Compound & Space group & Case & Functional & Remark & Result \\
\hline
chalcopyrite CuBSe$_{2}$ & - & Se-on-B antisite & r²SCAN with HSE06 band edges & - & unpaired-spin count for q = +1 0.00; unpaired-spin count for q = 0 1; unpaired-spin count for q = -1 0.00; unpaired-spin count for q = -2 1; unpaired-spin count for q = -3 0.00 \\
HfAuZn & P$\bar{6}$2m, No. 189 & - & DFT-r2SCAN & - & volume-normalized absorption cross section of a small nanosphere in water (400–700 nm) 14 μm²/μm³; volume-normalized absorption cross section of a small nanosphere in water (700–1350 nm) 3.8 μm²/μm³ \\
La$_{6}$CoPt$_{2}$ & P2$_{1}$/c, No. 14 & - & DFT-r2SCAN & - & principal EFG component V$_{zz}$ at the Co site 4.72 ×10²¹ V/m²; asymmetry parameter η of the Co EFG tensor 0.32; abs(C$_{Q}$) for Co 48.0 MHz; frequency of the uppermost Co NQR line 10.2 MHz \\
ScNi$_{3}$B$_{2}$ & Imma, No. 74 & - & DFT-r2SCAN & - & abs(C$_{Q}$) for B 0.678 MHz; frequency of the uppermost B NQR line 0.382 MHz \\
BaSbAsO$_{6}$ & P312, No. 149 & - & DFT-PBEsol & - & elastic modulus C$_{33}$ 126.2 GPa; elastic modulus C$_{44}$ 37.05 GPa; Voigt-Reuss-Hill Poisson ratio ν$_{VRH}$ 0.303; speed of sound (longitudinal, polycrystalline) 5.515 km s⁻¹; polycrystalline transverse sound velocity 2.931 km s⁻¹; Debye temperature (elastic) 398.7 K \\
Pd$_{8}$Sn$_{2}$B & Immm, No. 71 & - & DFT-r2SCAN & - & first-neighbor distance r(Pd–B) 2.09 Å; first-neighbor distance r(Pd–Sn) 2.78 Å \\
Pm-3m TbZn(110) on P6/mmm BaAg5(11-21) & - & - & r²SCAN+rVV10 & - & interfacial work of separation 1.79 J/m²; minimum interfacial distance 2.48 Å; work function difference (TbZn minus BaAg$_{5}$) 0.325 eV \\
La$_{2}$W$_{2}$O$_{9}$ & P$\bar{1}$, No. 2 & - & DFT-HSE06 & - & computed smallest direct gap 4.51 eV; computed E$_{g}$ (with SOC) 4.49 eV; computed smallest direct gap including spin–orbit coupling (SOC) 4.49 eV \\
SnGeF6 & C2/m & - & DFT-r2SCAN & - & C11 27.5 GPa; C12 45.4 GPa; C13 28.0 GPa; C22 107 GPa; C23 51.2 GPa; C33 84.6 GPa \\
KNa2LiFe2Ti2Si8O24 & Cc & - & r²SCAN+U & - & abs(C$_{Q}$) for Li 0.070 MHz; frequency of the uppermost Li NQR line 0.035 MHz \\
YF$_{3}$ (010) (β-YF3 structure) covered by Mo (110) & - & - & r²SCAN+rVV10 & this method failed a lab check: a work of adhesion's change between two substrates & interfacial work of separation 0.65 J/m²; work of adhesion (capped at twice the metal surface energy) 0.65 J/m²; equilibrium contact angle 144 degrees \\
ZrCo$_{2}$Ni$_{4}$ & I4/mmm, No. 139 & - & DFT-r2SCAN & - & volume-normalized absorption cross section of a small nanosphere in water (400–700 nm) 11 μm²/μm³; volume-normalized absorption cross section of a small nanosphere in water (700–1350 nm) 3.7 μm²/μm³ \\
LiIn$_{5}$I$_{6}$ & C2/m, No. 12 & - & r²SCAN+rVV10 & - & In 5s PDOS per atom integrated over occupied states 1.8; occupied In 5s band centre relative to the VBM -3.39 eV; In 5p PDOS per atom integrated over occupied states 1.1; I 5p PDOS per atom integrated over occupied states 5.3; occupied I 5p band centre relative to the VBM -2.56 eV \\
ZrSn$_{3}$S$_{6}$Se$_{2}$ & C2/m, No. 12 & - & DFT-PBEsol & - & volume 23.9 Å^3/atom \\
SrPdZn$_{2}$Ge & Imm2, No. 44 & - & DFT-r2SCAN & - & DOS at the Fermi level 0.40 per eV per atom \\
Cs$_{3}$AlO$_{3}$ & P2$_{1}$/c, No. 14 & - & DFT-r2SCAN & - & bulk modulus 25 GPa \\
GdScS2I2 & Pmm2 & - & r²SCAN+rVV10 & - & energy above the hull (EAH) 36 meV atom⁻¹; cohesive energy E$_{c}$ 4.86 eV/atom; mass density 4.46 g cm⁻³; spin-orbit-corrected formation energy per atom -1.922 eV/atom \\
SrWO$_{2}$N & P1, No. 1 & - & DFT-r2SCAN & - & bulk modulus 204 GPa \\
Ag2HgSnTe2Se2 & Fmm2 & valence-band holes & r²SCAN + SOC & The undoped crystal's own electrons and holes change the coefficient by 10 μV/K or more up to 10¹⁹ per cm³ at 300 K, up to 10²⁰ at 600 K and up to 10²⁰ at 900 K, and the second set's often at heavier doping and lower temperature too. Those values, of which some even have their sign reversed, hang on the overlap, and on giving electrons and holes the same relaxation time. r2SCAN can close a real gap. HSE06 gives these bands a gap of 0.12 eV & S (600 K, doping 1e+18 cm⁻³) -32 uV/K; S (600 K, doping 1e+19 cm⁻³) 7 uV/K; S (600 K, doping 1e+20 cm⁻³) 160 uV/K; S (600 K, doping 1e+21 cm⁻³) 92 uV/K \\
Pt6GaSn & I-42m & - & DFT-r2SCAN & - & shear modulus of elasticity 71.6 GPa; elastic modulus (E) 194 GPa; Poisson ratio (ν) 0.35; mass density 18 g cm⁻³; modulus of hydrostatic compression 220 GPa; universal anisotropy 0.13 \\
AlInP$_{2}$ (001) [zincblende (100)] covered by InTe (100), coincidence cell 2 & - & - & r²SCAN+rVV10 & - & minimum interfacial distance 2.50 Å; interface dipole 0.0186 eV \\
V$_{6}$Mo & R$\bar{3}$, No. 148 & - & DFT-r2SCAN & - & lowest zone-center optical phonon frequency (negative if imaginary) 154.2 cm⁻¹ \\
Pd2Se3 & C2/m & - & DFT-r2SCAN & - & DOS at the Fermi level 0.34 per eV per atom \\
K$_{5}$V$_{3}$Cl$_{12}$ & P$\bar{6}$2m, No. 189 & - & DFT-HSE06 & - & computed E$_{g}$ (one spin channel) 6.21 eV \\